DFT-HSE06 gives MgTiMo(PO4)3 (space group R3c) a largest unsigned sphere-projected magnetic moment among molybdenum sites of 1.64 Bohr magnetons.

DFT-HSE06 predicts that the silicon-vacancy pair (Si$_{\mathrm{Sc}}$–v$_{\mathrm{Sc}}$) in cubic Sc$_{2}$O$_{3}$ has a total spin moment for q = -2 of 0 Bohr magnetons and a total spin moment for q = -4 of 0 Bohr magnetons.

DFT-HSE06 gives tetragonal ordered Ge$_{0.3}$Si$_{0.7}$ (space group I-4m2, #119) an electron effective mass m* of 0.27 m0.

DFT-HSE06 predicts that monoclinic CaSnGeO$_{5}$ (space group C2/c, #15) has a computed smallest direct gap of 4.53 eV and a computed E$_{gap}$ with SO coupling of 4.53 eV.

r2SCAN+rVV10 and r2SCAN gives Mg2HgSe3 (space group Cc) a largest thickness-shear coupling k² of 3.7 %, a largest thin-film piezoelectric coefficient e$_{31}$,f of 0.31 C/m² and a largest energy harvesting figure of merit e$_{31}$,f²/ε of 1.1 GPa.

DFT-r2SCAN gives hexagonal LaPd$_{5}$ (space group P6/mmm, #191) a frequency of the most intense Raman mode of 102 cm-1.

the study of a defect (r2SCAN, against HSE06's band edges) predicts that a phosphorus-on-sulfur substitution in rhombohedral Li$_{4}$Zn$_{3}$S$_{5}$ (space group R3m, #160) has a photon energy at the acceptor emission maximum of 1.66 eV and a formation energy of the defect with the Fermi level at mid-gap, under growth conditions that favour it of 0.92 eV.

DFT-r2SCAN gives orthorhombic La$_{3}$Ag$_{9}$Zn$_{2}$ (space group Immm, #71) a lightness in the CIE L*a*b* color space of 84, an a* value of -1, a colour coordinate b* of 6 and a chroma in the CIE L*a*b* colour space of 6.

r2SCAN+rVV10 with HSE06 band edges gives a film of antimony trisulfide (100) [Pnma] on iridium triphosphide (110) [Im-3] a valence-band edge of Sb$_{2}$S$_{3}$ above that of IrP$_{3}$ of -1.45 eV and a conduction-band edge of Sb$_{2}$S$_{3}$ above that of IrP$_{3}$ of -0.36 eV.

r2SCAN+U gives monoclinic SrCrP$_{2}$O$_{7}$ (space group P2$_{1}$/c, #14) a Cr 3d PDOS per atom integrated over occupied states of 4.4, an occupied Cr 3d band center relative to the valence band maximum of -1.42 eV, a P 3p PDOS per atom integrated over occupied states of 1.0, an occupied P 3p band center relative to the valence band maximum of -7.29 eV, an O 2p PDOS per atom integrated over occupied states of 4.9 and an occupied O 2p band center relative to the valence band maximum of -5.09 eV.

r2SCAN+rVV10 predicts that rhombohedral La$_{2}$Ga$_{2}$Se (space group R-3m, #166) has an unscreened free-carrier plasma energy ħω_p of 2.70 eV, a minimum unscreened ħω_p over polarizations of 2.47 eV, a lowest plasmon energy ħω_pl of 12.72 eV, a total solar absorptance of an opaque surface of 55 %, a visible light transmission (VLT) through a 10 nm film of 31 % and a bandwidth of hyperbolic dispersion of 0.00 eV.

DFT-r2SCAN gives Ca2Ag4InGa3 (space group P-4m2) an ω$_{p}$ of 6.09 eV, an rms band velocity at the Fermi level of 7.98 ×10⁵ m/s, a resistivity–mean free path product (ρλ) of 10.9 ×10⁻¹⁶ Ω m², a minimum plasma energy ħω_p of 5.42 eV, a largest principal plasma frequency of 6.40 eV and a ρλ product along the best axis of 9.84 ×10⁻¹⁶ Ω m².